First-principles data

Mn₂Ni₄SiGe (P4/mmm) was studied in PBEsol+SOC (remark: another spin order may be lower), where its total spin moment per formula unit equals 7.34 μB.
NaVO₂F₂ (P2₁) was studied in r²SCAN+rVV10, where its total spin moment per formula unit equals 0.00 μB.
Within HSEsol, MgSeO₄ (Imma) is found to have a total spin moment per formula unit of 0.00 μB.
Cu₃Se₈ (R3̄) was studied in r2SCAN, where its total spin moment per formula unit equals 0.00 μB.
Within r²SCAN+rVV10, PtBi2 (P31m) is found to have a total spin moment per formula unit of 0.00 μB.
Sr3WO6 (P21/c) was studied in r²SCANh, where its total spin moment per formula unit equals 0.00 μB.
Within HSE06, Ru₂CoAl₂ (I4/mmm) (remark: another spin order may be lower) is found to have a total spin moment per formula unit of 3.01 μB.
CsTmO2 (R-3m) was studied in AM05+U (remark: other calculations of this phase find no net moment), where its total spin moment per formula unit equals 2.0 μB.